Computed values

CoNi (P-6m2) | PBEsol+DMFT | Sommerfeld parameter γ: 37.12 mJ/(mol K²)
HfRu2Si2 (I4/mmm) | PBEsol+DMFT | Sommerfeld parameter γ: 3.775 mJ/(mol K²)
TiNb3 (P4/nmm) | PBEsol+DMFT | Sommerfeld parameter γ: 18.948 mJ/(mol K²); vs observed: Ti0.25Nb0.75 (alloy, Im-3m): Sommerfeld coefficient 10.22 mJ/(mol K²) (low-temperature specific heat)
GeHf3Nb3Si2 (P-62m), on the lattice of Zr3Hf3GeSi2 | PBEsol+DMFT | Sommerfeld parameter γ: 12.006 mJ/(mol K²)